Simulation summary

K1 Mo14 Sb4 (P4/mmm, tetragonal) was studied in r2SCAN meta-GGA, where its total spin moment per formula unit equals 0.00 μB. Within r2SCAN+U, Ba5 Co4 O21 Y8 (I4/m, tetragonal) is found to have a total spin moment per formula unit of 12.00 μB. Within r2SCAN meta-GGA, B1 Fe3 Mn3 Si2 (P-62m, hexagonal) is found to have a total spin moment per formula unit of 16.16 μB. Cu4 O32 Rh4 S7 Te1 (Cm, monoclinic) was studied in HSE06 hybrid DFT, where its total spin moment per formula unit equals 0.00 μB. Fe9 Hf1 Zr2 (P3m1, trigonal) was studied in r2SCAN meta-GGA, where its total spin moment per formula unit equals 19.10 μB. Within HSE06 hybrid DFT, La2 Ni1 O6 Zr1 (R-3, rhombohedral) (remark: not the ground state) is found to have a total spin moment per formula unit of 2.0 μB. BaCdO2 (Pnma) was studied in r2SCAN meta-GGA, where its total spin moment per formula unit equals 0.00 μB. Within r2SCAN+U, BiNiO3 (R3) is found to have a total spin moment per formula unit of 0.00 μB. Within r2SCAN meta-GGA, Co9 Nb1 Ti2 (R-3m, rhombohedral) is found to have a total spin moment per formula unit of 11.01 μB. hexagonal MnFeP (P-62m, hexagonal) was studied in DFT (PBEsol), where its total spin moment per formula unit equals 4.01 μB. Co1 Pd1 (P-3m1, trigonal) was studied in DFT (PBE), where its total spin moment per formula unit equals 2.13 μB. Ge5 La3 Ni1 (R32, rhombohedral) was studied in r2SCAN meta-GGA, where its total spin moment per formula unit equals 0.00 μB. PtNi3 (I4/mmm) was studied in DFT (PBEsol), where its total spin moment per formula unit equals 2.46 μB. K2ZnOS (Ima2) was studied in r2SCAN meta-GGA, where its total spin moment per formula unit equals 0.00 μB. Ba1 Sb1 Ti1 (P4/nmm, tetragonal) was studied in r2SCAN meta-GGA, where its total spin moment per formula unit equals 0.94 μB. LuSBr (R-3m) was studied in r2SCANh, where its total spin moment per formula unit equals 0.00 μB. TlPd2Te3 (P-3m1) was studied in r2SCAN meta-GGA, where its total spin moment per formula unit equals 0.00 μB. InI2 (indium diiodide) (I41, tetragonal) was studied in DFT (PBE), where its total spin moment per formula unit equals 0.00 μB. Within DFT (PBEsol), Co3 Ge2 Si1 Ti3 (P-6, hexagonal) is found to have a total spin moment per formula unit of 0.16 μB. V2O3F (Imma) was studied in r2SCAN+U, where its total spin moment per formula unit equals 3.0 μB. Li2 Ni1 O3 (Fddd, orthorhombic) was studied in r2SCAN+U, where its total spin moment per formula unit equals 0.00 μB. YbNi2As2 (P4/nmm) was studied in r2SCAN meta-GGA, where its total spin moment per formula unit equals 0.00 μB. In1 N5 Sc4 (R-3m, rhombohedral) was studied in r2SCAN+rVV10, where its total spin moment per formula unit equals 0.00 μB. Within r2SCAN+rVV10, CsPO2Se (P-1) is found to have a total spin moment per formula unit of 0.00 μB.